Simulation summary

Formula & Symmetry & Functional & Result \\
\hline
As2 Sn1 Te3 Y6 & C2/m & r²SCAN+rVV10 & energy above the convex hull 16 meV atom⁻¹; cohesive energy (E_coh) 5.21 eV per atom; DOS at the Fermi level 0.34 per eV per atom; band-structure Sommerfeld coefficient γ_band 9.6 mJ/(mol K²); density 5.92 g cm⁻³; E_form (SOC) -1.605 eV per atom \\
Ca-Ir-Cu compound Ca8Ir2Cu & Cm & r²SCAN & energy above the convex hull 75 meV atom⁻¹; cohesive energy (E_coh) 3.35 eV per atom; DOS at the Fermi level 0.45 per eV per atom; band-structure Sommerfeld coefficient γ_band 11.8 mJ/(mol K²); density 3.93 g cm⁻³; E_form (SOC) -0.172 eV per atom \\
yttrium scandium zirconium arsenide Y2ScZrAs4 & P2/m & r²SCAN & energy above the convex hull 11 meV atom⁻¹; cohesive energy (E_coh) 5.31 eV per atom; DOS at the Fermi level 0.23 per eV per atom; band-structure Sommerfeld coefficient γ_band 4.32 mJ/(mol K²); density 5.70 g cm⁻³ \\
Ca-Mg-Al compound Ca3MgAl & Pm-3m & r²SCAN & energy above the convex hull 72 meV atom⁻¹; cohesive energy (E_coh) 2.41 eV per atom; DOS at the Fermi level 0.64 per eV per atom; band-structure Sommerfeld coefficient γ_band 7.55 mJ/(mol K²); density 1.82 g cm⁻³ \\
La2MgAl7 & P-4m2 & r²SCAN & energy above the convex hull 18 meV atom⁻¹; cohesive energy (E_coh) 3.84 eV per atom; DOS at the Fermi level 0.58 per eV per atom; band-structure Sommerfeld coefficient γ_band 13.6 mJ/(mol K²); density 3.73 g cm⁻³ \\
yttrium hafnium nitride YHf5N6 & C2/m & r²SCAN & energy above the convex hull 43 meV atom⁻¹; cohesive energy (E_coh) 7.28 eV per atom; DOS at the Fermi level 0.28 per eV per atom; band-structure Sommerfeld coefficient γ_band 7.8 mJ/(mol K²); density 12.3 g cm⁻³; E_form (SOC) -1.890 eV per atom \\
CaSc3Zr2N6 & C2/m & r²SCAN & energy above the convex hull 52 meV atom⁻¹; cohesive energy (E_coh) 6.50 eV per atom; DOS at the Fermi level 0.14 per eV per atom; band-structure Sommerfeld coefficient γ_band 4.0 mJ/(mol K²); density 5.07 g cm⁻³ \\
molybdenum iron carbide MoFe11C4 & P1 & r²SCAN & energy above the convex hull 199 meV atom⁻¹; cohesive energy (E_coh) 5.28 eV per atom; DOS at the Fermi level 0.54 per eV per atom; band-structure Sommerfeld coefficient γ_band 20.3 mJ/(mol K²); density 7.84 g cm⁻³ \\
KPt6AgB2 & P6/mmm & r²SCAN & energy above the convex hull 16 meV atom⁻¹; cohesive energy (E_coh) 5.32 eV per atom; DOS at the Fermi level 0.32 per eV per atom; band-structure Sommerfeld coefficient γ_band 7.6 mJ/(mol K²); density 14.7 g cm⁻³; E_form (SOC) -0.267 eV per atom \\
strontium iron ruthenium germanide SrFeRuGe2 & I-4m2 & r²SCAN & energy above the convex hull 53 meV atom⁻¹; cohesive energy (E_coh) 4.50 eV per atom; DOS at the Fermi level 0.38 per eV per atom; band-structure Sommerfeld coefficient γ_band 4.50 mJ/(mol K²); density 6.91 g cm⁻³ \\
ScFeRhSi2 & I-4m2 & r²SCAN & energy above the convex hull 64 meV atom⁻¹; cohesive energy (E_coh) 5.46 eV per atom; DOS at the Fermi level 0.43 per eV per atom; band-structure Sommerfeld coefficient γ_band 5.05 mJ/(mol K²); density 5.84 g cm⁻³ \\
Ni-Pd-Zn compound NiPd3Zn2 & Cmmm & r²SCAN & energy above the convex hull 52 meV atom⁻¹; cohesive energy (E_coh) 3.70 eV per atom; DOS at the Fermi level 0.35 per eV per atom; band-structure Sommerfeld coefficient γ_band 4.98 mJ/(mol K²); density 10.39 g cm⁻³ \\